DFT results

- pyrite-type manganese disulfide: revPBE+D3 (remark: D3 may have made this false) unit cell volume 178.2 Å³, number of formula units Z 4, volume per atom 14.85 Å³
- ZnAl2O4 spinel (Fd-3m): DFT-LDA unit cell volume (Z = 8) 516.2 Å³
- Au2CuHfZn2 (C2/m): SevenNet-l3i5 (machine-learned potential) unit cell volume 199.8 Å³, number of atoms in the cell 12
- MgPd5 (Cmmm): hybrid DFT (HSE06) unit cell volume 181.3 Å³, number of formula units Z 2
- hcp Ru (P63/mmc): vdW-DF-cx unit cell volume (2 atoms) 26.94 Å³
- ordered BiSbTe1.5Se1.5 (Pm): PET-OMAD-S+D3(BJ) (machine-learned potential) unit cell volume 281.4 Å³, number of atoms in the cell 10, volume per atom 28.14 Å³
- BiC2Hf4Sb (P-6m2): DFT (r2SCAN) unit cell volume (Z = 1) 141.9 Å³
- Li2CdGeO4 (I-42m): r²SCANh unit cell volume 180.6 Å³, number of atoms in the cell 16
- Bi2CaO8Ru (P2/m): DFT (r2SCAN) unit cell volume (Z = 1) 161.0 Å³
- Cu3Al (Pmmn): DFT (r2SCAN) unit cell volume (Z = 2) 96.32 Å³, volume per atom 12.04 Å³
- HfTiN (Cmmm): DFT (PBEsol) unit cell volume (12 atoms) 162.4 Å³
- ZnSiN2 (zinc silicon nitride) (P-6m2): DFT (PBE) unit cell volume (4 atoms) 41.39 Å³
- Al2As4Bi3In5 (R3m): r²SCAN+D3(BJ) unit cell volume (hexagonal axes, 42 atoms) 1274 Å³
- Hf3N8Sn3 (R-3m): PET-MAD-S 1.6 (machine-learned potential) unit cell volume (hexagonal axes, 42 atoms) 550.7 Å³
- CuI4In (P-3m1): PBE+D3(BJ) unit cell volume (Z = 2) 378.5 Å³, volume per atom 31.55 Å³
- GeMnNd (P4/nmm): DFT (r2SCAN) unit cell volume (Z = 2) 130.0 Å³